Simulation summary

Calculations on C6H4N2Se [P21/c] with HSE06 yield a calculated direct band gap of 4.28 eV and a calculated SOC-corrected band gap of 4.28 eV.

With vdW-DF, we obtain for nitrogen replacing carbon (N_C) (site 5 of 7) in Ti3TaNb3C7 [R3m] (4.76% N) a DOS within ~0.4 eV of EF of 0.314 states/eV per atom.